Calculations on RbCrVS3 (P21/m) with hybrid DFT (HSE06) yield a calculated band gap of 0.23 eV.

With DFT (r2SCAN), we obtain for La2MgIr3Ge4 (P-4m2) a calculated band gap of 0.00 eV.